Computed values

CuCoP (P4/nmm) by r2SCAN => N(E_F) 0.63 per eV per atom
WTa4Hf (C2/m) by r2SCAN => N(E_F) 1.17 per eV per atom
Ni8N (Fm-3m) by r2SCAN => N(E_F) 1.18 per eV per atom
PtY3Si3 (C2/m) by r2SCAN => N(E_F) 0.53 per eV per atom
RhLuGe (Pnma) by r2SCAN => N(E_F) 0.34 per eV per atom
AuK4Rb2O (P1) by r2SCAN => N(E_F) 0.40 per eV per atom
Zr4CaS8 (C2/m) by r2SCAN => N(E_F) 0.40 per eV per atom
YScPdAg (F-43m) by r2SCAN => N(E_F) 0.71 per eV per atom
NiRhZnIn (Pmmm) by r2SCAN => N(E_F) 0.25 per eV per atom
ZnCu4 (C2/m) by r2SCAN => N(E_F) 0.28 per eV per atom
RhCo2Cl8 (C2/m) by r2SCAN+U+rVV10 => N(E_F) 0.19 per eV per atom
NiAs-type RhTe by r2SCAN => N(E_F) 0.58 per eV per atom
Y2CoRhGa4 (Amm2) by r2SCAN => N(E_F) 0.64 per eV per atom
Hf8C4N (R-3m) by r2SCAN => N(E_F) 0.34 per eV per atom
NbFe2Ba3O9 (P-3m1) by r2SCAN+U => N(E_F) 0.10 per eV per atom
Sr3Ti2O6 (Immm) by r2SCAN+U => N(E_F) 0.12 per eV per atom
Tl2AgNpBr8 (P2/m) by r2SCAN+U => N(E_F) 0.50 per eV per atom
Tl3Mo10O30 (C2/m) by r2SCAN+U => N(E_F) 0.013 per eV per atom
Pd2Rh4Sc2B (I4/mmm) by r2SCAN => N(E_F) 0.72 per eV per atom
PdRh3B2 (Pm) by r2SCAN => N(E_F) 0.71 per eV per atom
BiIn2Ba (P4/mmm) by r2SCAN+rVV10 => N(E_F) 0.48 per eV per atom
RhMnZr2 (Fm-3m) by r2SCAN => N(E_F) 1.07 per eV per atom
Ru6Ta5Mg (Immm) by r2SCAN => N(E_F) 0.79 per eV per atom
ScInSn (P21/c) by r2SCAN => N(E_F) 0.37 per eV per atom
A15 Mo3Si by r2SCAN => N(E_F) 0.44 per eV per atom
InSc3O (Imma) by r2SCAN => N(E_F) 0.46 per eV per atom
Co3S4 (C2/m) by r2SCAN => N(E_F) 0.21 per eV per atom
InCoLa2 (P4/mmm) by r2SCAN => N(E_F) 0.62 per eV per atom
Co4HfSc (F-43m) by r2SCAN => N(E_F) 0.92 per eV per atom
RuNi5 (Cmmm) by r2SCAN => N(E_F) 0.83 per eV per atom
Al2Sr4TlO9 (I4/mmm) by r2SCAN => N(E_F) 0.23 per eV per atom
TiPd3Au (P-1) by r2SCAN => N(E_F) 0.44 per eV per atom